Simulation summary

TiTa2Te4Se2 (P3m1) by r²SCAN+rVV10 → calculated band gap in the presence of spin-orbit coupling 0.00 eV
hafnium tantalum carbide Hf2Ta2C3 (C2/m) by r2SCAN → calculated band gap in the presence of spin-orbit coupling 0.00 eV
LaPtBi (P63mc) by HSE06 → calculated band gap in the presence of spin-orbit coupling 0.00 eV
palladium iridium telluride Pd2IrTe4 (C2/m) by r2SCAN → calculated band gap in the presence of spin-orbit coupling 0.00 eV
KPtF6 (potassium hexafluoroplatinate(V)) (R-3) by r2SCAN → calculated band gap in the presence of spin-orbit coupling 0.23 eV
Lu0.25Bi0.75VO4 (I41/amd), random solid solution by HSE06 → calculated band gap in the presence of spin-orbit coupling 3.80 eV, calculated Eg bowing factor 1.23 eV, bowing parameter with spin-orbit coupling 1.29 eV
Mg6PtZn5 (P2/m) by r2SCAN → calculated band gap in the presence of spin-orbit coupling 0.00 eV
calcium magnesium zinc oxide CaMg14ZnO16 (Pmmm) by HSE06 → calculated band gap in the presence of spin-orbit coupling 5.35 eV
PdPtGa4 intermetallic (P4/mmm) by r2SCAN → calculated band gap in the presence of spin-orbit coupling 0.00 eV
strontium rhodium iridium antimonide Sr2Rh4IrSb3 (P-4m2) by r2SCAN → calculated band gap in the presence of spin-orbit coupling 0.00 eV
lanthanum platinum phosphide LaPtP (I41md) by HSE06 → calculated band gap in the presence of spin-orbit coupling 0.00 eV
Hg3PF6 (P-31m) by r2SCAN → calculated band gap in the presence of spin-orbit coupling 0.00 eV
Y8PdAu2 intermetallic (C2/m) by r2SCAN → calculated band gap in the presence of spin-orbit coupling 0.00 eV
holmium iridium germanide Ho3Ir2Ge3 (Cmcm) by r2SCAN (remark: 4f levels left out) → calculated band gap in the presence of spin-orbit coupling 0.00 eV
La6SnAs2Se3 (C2/m) by r²SCAN+rVV10 → calculated band gap in the presence of spin-orbit coupling 0.00 eV
Ta4Mo3Rh intermetallic (Pmmm) by r2SCAN → calculated band gap in the presence of spin-orbit coupling 0.00 eV